Calculated properties

Q: What does GGA-PBE give for PbTiO2S (Amm2)?
A: The cell volume is 163.7 Å³ and the number of atoms in the cell is 10.

Task: estimate the r²SCAN result for TiNb<sub>2</sub>Mo<sub>3</sub> (Cmmm).
Answer: cell volume (Z = 2) 196.7 Å³

Q: What does r²SCAN+U give for NaMnCl<sub>3</sub> (R3c)?
A: The cell volume (hexagonal axes) is 690.0 Å³, the number of formula units Z is 6 and the volume per atom is 23.00 Å³.

Task: estimate the r²SCAN result for PdGe<sub>3</sub>P<sub>4</sub> (I-42m).
Answer: cell volume 319.2 Å³ and number of formula units Z 2